Calculated properties

When Zr3CO [No. 148] is calculated with SevenNet-0 (machine-learned potential), the unit cell volume (hexagonal axes) is 454.1 Å³ and the number of atoms in the cell is 30. We ran GGA-PBEsol on lead(IV) oxide [No. 141] and found that its cell volume is 193.7 Å³ and its number of formula units Z is 4. We ran MACE-MPA-0 (machine-learned potential) on LiNbO3-type zinc metagermanate [No. 161] and found that its volume of the unit cell (hexagonal axes) is 298.3 Å³, its number of atoms in the cell is 30 and its volume per atom is 9.942 Å³. When ZnHfN [No. 25] is calculated with r²SCAN, the conventional cell volume is 999.2 Å³ and the number of atoms in the cell is 78. We ran HSE06 on fluorite-type CoSi2 [Fm-3m] and found that its volume of the conventional unit cell (Z = 4) is 148.6 Å³ and its volume per atom is 12.38 Å³. We ran r²SCAN on Cu2IO6 [C2/m] and found that its conventional cell volume is 218.5 Å³ and its number of atoms in the cell is 18. We ran GGA-PBE on Zr2Cr3Ru [No. 194] and found that its conventional cell volume (Z = 2) is 185.5 Å³. We ran HSE06 on ScCrO2(OH)2 [No. 43] and found that its volume of the conventional unit cell is 545.3 Å³ and its number of formula units Z is 8. When Tl2Ag2PtO6 [No. 12] is calculated with r²SCAN, the unit cell volume (22 atoms) is 354.4 Å³ and the volume per atom is 16.11 Å³. We ran r²SCAN on Ru2AlGe [No. 225] and found that its volume of the conventional unit cell is 212.3 Å³ and its number of formula units Z is 4. When Ag2CdTiS2Se2 [No. 42] is calculated with GGA-PBEsol, the unit cell volume (Z = 4) is 766.3 Å³. When Mg2Cu3Sb [R-3m] is calculated with HSE06, the unit-cell volume (hexagonal axes) is 302.3 Å³ and the number of formula units Z is 3.